First-principles data

PBEsol predicts that monoclinic ScGe₂InSeS₄ [Cm] has a lowest zone-center optical phonon frequency (negative if imaginary) of -34.30 cm^-1.

r²SCAN predicts that NiCo2Ga3 [P4/mmm] has a lowest zone-center optical phonon frequency (negative if imaginary) of 113.4 cm^-1.